formula & space group & method & result \\
\hline
Ba6NiAu3 & No. 14 & r2SCAN & electronic density of states N(E_F) with SO coupling 0.63 per eV per atom \\
AuTi4N3 & No. 194 & r2SCAN & electronic density of states N(E_F) with SO coupling 0.33 per eV per atom \\
Rh5IrPt2 & No. 139 & r2SCAN & electronic density of states N(E_F) with SO coupling 1.21 per eV per atom; spin-orbit-corrected cohesive energy E_coh 5.41 eV per atom \\
La4Ir2S & C2/m & r2SCAN & electronic density of states N(E_F) with SO coupling 0.57 per eV per atom; spin-orbit-corrected cohesive energy E_coh 5.55 eV per atom \\
Ba2PdBi2 & No. 12 & r²SCAN+rVV10 & electronic density of states N(E_F) with SO coupling 0.51 per eV per atom \\
SrNi2IrGa4 & No. 166 & r2SCAN & electronic density of states N(E_F) with SO coupling 0.46 per eV per atom \\
BaTeSe3 & No. 14 & r²SCAN+rVV10 & electronic density of states N(E_F) with SO coupling 0.18 per eV per atom \\
TaNbW2 & No. 123 & r2SCAN & electronic density of states N(E_F) with SO coupling 0.71 per eV per atom; spin-orbit-corrected cohesive energy E_coh 7.33 eV per atom \\
Ba2InSbAs & No. 11 & r²SCAN+rVV10 & electronic density of states N(E_F) with SO coupling 0.52 per eV per atom \\
Ca5Au4Zn & No. 123 & r2SCAN & electronic density of states N(E_F) with SO coupling 0.59 per eV per atom \\
U2Co2In & No. 127 & r2SCAN & electronic density of states N(E_F) with SO coupling 1.36 per eV per atom \\
GeTe (germanium(II) telluride) & No. 166 & r²SCAN+rVV10 & electronic density of states N(E_F) with SO coupling 0.06 per eV per atom \\
Hf3Ru3GeSi2 & P-62m & r2SCAN & electronic density of states N(E_F) with SO coupling 0.39 per eV per atom \\
Ba2Au3Zn4Al & P-4m2 & r2SCAN & electronic density of states N(E_F) with SO coupling 0.47 per eV per atom \\
TaMnPt2 & No. 47 & r2SCAN & electronic density of states N(E_F) with SO coupling 0.41 per eV per atom; spin-orbit-corrected cohesive energy E_coh 5.92 eV per atom \\
Nb4SbS8 & P63/mmc & r2SCAN & electronic density of states N(E_F) with SO coupling 0.29 per eV per atom \\
TaRh2Pd & P4/mmm & r2SCAN & electronic density of states N(E_F) with SO coupling 0.81 per eV per atom \\
Hf2Pd9Al & No. 123 & r2SCAN & electronic density of states N(E_F) with SO coupling 0.22 per eV per atom \\
HfMnAu4 & No. 123 & r2SCAN & electronic density of states N(E_F) with SO coupling 0.32 per eV per atom \\
Hf2Co2Ga & No. 71 & r2SCAN & electronic density of states N(E_F) with SO coupling 0.59 per eV per atom \\
Np3(SH)S5 & No. 36 & r2SCAN & electronic density of states N(E_F) with SO coupling 0.44 per eV per atom \\
MgHfZnGa & Pmmm & r2SCAN & electronic density of states N(E_F) with SO coupling 0.30 per eV per atom \\
Hf2FeNi & P4/mmm & r2SCAN & electronic density of states N(E_F) with SO coupling 0.66 per eV per atom; spin-orbit-corrected cohesive energy E_coh 5.59 eV per atom \\
Sr8Sn2Ge & C2/m & r2SCAN & electronic density of states N(E_F) with SO coupling 0.35 per eV per atom \\
BaCaLa2Ir & No. 123 & r2SCAN & electronic density of states N(E_F) with SO coupling 0.75 per eV per atom \\
LaNiPt3B & P6/mmm & r2SCAN & electronic density of states N(E_F) with SO coupling 0.39 per eV per atom; spin-orbit-corrected cohesive energy E_coh 5.75 eV per atom \\
SrSn2Bi2 & No. 11 & r²SCAN+rVV10 & electronic density of states N(E_F) with SO coupling 0.39 per eV per atom \\
HfNbRu2 & P4/mmm & r2SCAN & electronic density of states N(E_F) with SO coupling 0.79 per eV per atom; spin-orbit-corrected cohesive energy E_coh 6.68 eV per atom \\
LaNiPtSb2 & No. 129 & r2SCAN & electronic density of states N(E_F) with SO coupling 0.36 per eV per atom \\
Bi7Sb3 & R3m & r²SCAN+rVV10 & electronic density of states N(E_F) with SO coupling 0.07 per eV per atom \\
Ca2Au3In6 & P-62m & r2SCAN & electronic density of states N(E_F) with SO coupling 0.33 per eV per atom \\
ZrSnSe3S & No. 31 & r²SCAN+rVV10 & electronic density of states N(E_F) with SO coupling 0.04 per eV per atom \\